PtTe5 (P2/m), +3.38% shear strain between [010] and [100] / r2SCAN+SOC / theoretical band gap E_g 0.0 eV
CaLa2Zn9 (R-3m) / r2SCAN meta-GGA / theoretical band gap E_g 0.0 eV
ScAlTe3 (P21/m) / SCAN / theoretical band gap E_g 1.3 eV
V₂SiO₅ (#2) / HSE06 hybrid DFT / theoretical band gap E_g 3.0 eV
VMgO₃ (#62) / r2SCAN+U / theoretical band gap E_g 0.5 eV
Zn₂CdO₃ (#156), +0.75% biaxial strain in the (10-10) plane / revPBE0 / theoretical band gap E_g 1.8 eV
AlGa₃In₄P₈ (#115) / HSE06 hybrid DFT / theoretical band gap E_g 2.0 eV
Au₂Mn₂O₅ (#10) / r2SCAN+U / theoretical band gap E_g 0.0 eV
AgCu₂Na₂KP₂ (#12) / r2SCANh / theoretical band gap E_g 1.2 eV
ordered Mg₀.₅Hg₀.₅I (#194) / HSE06 hybrid DFT / theoretical band gap E_g 3.4 eV
Pr2Sm3Sn4 (P21/c) / HSE06 hybrid DFT (remark: 4f levels left out) / theoretical band gap E_g 0.0 eV
V₂SrBa₂O₈ (#166) / revPBE0 / theoretical band gap E_g 6.3 eV
spinel Ga₂ZnO₄ / r2SCAN+rVV10 / theoretical band gap E_g 3.2 eV
Re₂SCl₈ (#12) / HSE06 hybrid DFT / theoretical band gap E_g 0.8 eV
V₃Na₃O₈ (#147) / r2SCAN+U / theoretical band gap E_g 1.4 eV
NbTaP₂O₁₀ (#38) / N12 / theoretical band gap E_g 2.9 eV
PdCs₂TeS (#44) / HSE06 hybrid DFT / theoretical band gap E_g 1.9 eV
BiAgBa₂ (#123) / HSE06 hybrid DFT / theoretical band gap E_g 0.0 eV
MgBi₂S₄ (#166) / HSE06 hybrid DFT / theoretical band gap E_g 1.8 eV
CuCl5 (P2/m) / HSE06 hybrid DFT / theoretical band gap E_g 0.0 eV
CaAl2SiO6 (Cc) / r2SCAN meta-GGA / theoretical band gap E_g 5.6 eV
Na₂PbC₂O₆ (#148) / r2SCAN meta-GGA / theoretical band gap E_g 3.8 eV
PbCa₂F₈ (#12) / r2SCAN meta-GGA / theoretical band gap E_g 3.4 eV
Mg4Ni2Ga3 (C2/m) / r2SCAN meta-GGA / theoretical band gap E_g 0.0 eV
Pt₂Ge₂TeSe (#4), -2% uniaxial strain along [010] / HSE06 hybrid DFT / theoretical band gap E_g 0.6 eV
SnAuCa₄N₂ (#38) / r2SCAN meta-GGA / theoretical band gap E_g 0.0 eV
Ag₅ScY₄ (#123) / HSE06 hybrid DFT / theoretical band gap E_g 0.0 eV
BiSr₂F₈ (#71) / r2SCAN meta-GGA / theoretical band gap E_g 0.0 eV
CaPbTe2 (R-3m) / HSE06 hybrid DFT / theoretical band gap E_g 2.0 eV
La3FeSn (P4mm) / HSE06 hybrid DFT / theoretical band gap E_g 0.0 eV
CoLa₂Ca₂ (#123) / r2SCAN meta-GGA / theoretical band gap E_g 0.0 eV
TiAg₄Te₄ (#121) / PBEsol+DMFT / theoretical band gap E_g 0.9 eV